Simulation summary

Cu4PdLa2Ge3 in P-4m2 was studied in r2SCAN, where its compression modulus equals 106 GPa.
FeNi2SbO6 in R3 was studied in r2SCAN+U, where its compression modulus equals 199 GPa.